DFT results

compound & symmetry & functional & states at the Fermi level [per eV per atom] \\
\hline
Ba6MgIn3 & P21/m & DFT-r2SCAN & 0.75 \\
La2Rh3Bi2 & I213 & DFT-r2SCAN & 0.43 \\
Ag4SeF3 & I4/mmm & DFT-r2SCAN & 0.50 \\
LaIr2Al3 & P6/mmm & DFT-r2SCAN & 0.40 \\
ScO & R-3m & DFT-r2SCAN & 0.17 \\
AuSb5 & C2/m & r2SCAN+rVV10 & 0.42 \\
Y3SeS2 & Immm & DFT-r2SCAN & 0.46 \\
Y6Rh2S & P21/c & DFT-r2SCAN & 0.91 \\
Sc8Rh & I4/mmm & DFT-r2SCAN & 1.01 \\
BaPtGe3 & I4mm & DFT-r2SCAN & 0.31 \\
Sr3Ni2Sb4 & C2/m & r2SCAN+rVV10 & 0.28 \\
TiGaAl & Cmcm & DFT-r2SCAN & 0.56 \\